Within DFT-r2SCAN, orthorhombic Mn2Pt3Cu (Pmmm) is found to have an energy above the convex hull of 0.0 meV/atom, an E_coh of 5.15 eV per atom, a DOS(EF) of 0.34 per eV per atom, a bare Sommerfeld coefficient of 4.74 mJ/(mol K²), a D_calc of 14.7 g cm⁻³ and a formation energy E_f calculated with spin–orbit coupling (SOC) of -0.562 eV per atom.
monoclinic Y2GaSn (P21/m) was studied in DFT-r2SCAN, where its energy above the convex hull equals 8 meV/atom, its E_coh equals 4.41 eV per atom, its DOS(EF) equals 0.65 per eV per atom, its bare Sommerfeld coefficient equals 6.08 mJ/(mol K²), its D_calc equals 5.92 g cm⁻³ and its formation energy E_f calculated with spin–orbit coupling (SOC) equals -0.831 eV per atom.
tetragonal ScTi3Rh4 (P4/mmm) was studied in DFT-r2SCAN, where its energy above the convex hull equals 43 meV/atom, its E_coh equals 5.82 eV per atom, its DOS(EF) equals 0.99 per eV per atom, its bare Sommerfeld coefficient equals 18.72 mJ/(mol K²) and its D_calc equals 8.20 g cm⁻³.
La2PdAu3 (Pmm2) was studied in DFT-r2SCAN, where its energy above the convex hull equals 22 meV/atom, its E_coh equals 4.57 eV per atom, its DOS(EF) equals 0.63 per eV per atom, its bare Sommerfeld coefficient equals 8.88 mJ/(mol K²), its D_calc equals 11.23 g cm⁻³ and its formation energy E_f calculated with spin–orbit coupling (SOC) equals -0.879 eV per atom.